Computed values

| compound | space group | method | result |
|---|---|---|---|
| RbInF4·2H2O | C2/c | DFT (r2SCAN) | ratio of bulk modulus to shear modulus 2.45; longitudinal speed of sound 3.27 km s⁻¹; transverse sound velocity 1.68 km s⁻¹; Debye sound velocity v$_D$ 1.88 km s⁻¹; θ$_D$ 241 K; amorphous limit of the lattice thermal conductivity 0.68 W/(m·K) |
| Na$_2$Rb$_2$SSe | P4mm | evGW0@r2SCAN | computed minimum direct band gap 3.268 eV |